Pd2SnAs in P21/c | r²SCAN | mean Bader charge (Pd) -0.32 e | mean Bader charge (Sn) 0.64 e | mean Bader charge (As) 0.00 e
C7H4NO4Rh in P21/c | r2SCAN+rVV10 | mean Bader charge (N) -0.78 e | mean Bader charge (H) 0.12 e | mean Bader charge (Rh) 0.79 e | mean Bader charge (C) 0.54 e | mean Bader charge (O) -1.06 e
Zr6BCl14 in Cmce | r²SCAN | mean Bader charge (Zr) 1.98 e | mean Bader charge (B) -2.30 e | mean Bader charge (Cl) -0.68 e
Hf3Fe2Zn3 in P-62m | r²SCAN | mean Bader charge (Hf) 1.36 e | mean Bader charge (Fe) -1.16 e | mean Bader charge (Zn) -0.59 e
Pd2Au in Immm | r²SCAN | mean Bader charge (Pd) 0.06 e | mean Bader charge (Au) -0.11 e
Ti3IrSe6 in R-3 | r²SCAN | mean Bader charge (Ti) 1.60 e | mean Bader charge (Ir) 0.17 e | mean Bader charge (Se) -0.83 e
AuCu3-type LuPd3 | r²SCAN | mean Bader charge (Lu) 1.69 e | mean Bader charge (Pd) -0.56 e
WPd2Cu in P4/mmm | r²SCAN | mean Bader charge (W) 0.75 e | mean Bader charge (Pd) -0.45 e | mean Bader charge (Cu) 0.16 e
Ti6TaMo2 in C2/m | r²SCAN | mean Bader charge (Ti) 0.62 e | mean Bader charge (Ta) -0.29 e | mean Bader charge (Mo) -1.72 e
Mg8AuGa2 in C2/m | r²SCAN | mean Bader charge (Mg) 1.40 e | mean Bader charge (Au) -4.16 e | mean Bader charge (Ga) -3.52 e
CaSn in I4/mmm | r²SCAN | mean Bader charge (Ca) 1.32 e | mean Bader charge (Sn) -1.32 e
IrIn6Sb2 in P-62m | r2SCAN+rVV10 | mean Bader charge (Ir) -1.37 e | mean Bader charge (In) 0.43 e | mean Bader charge (Sb) -0.60 e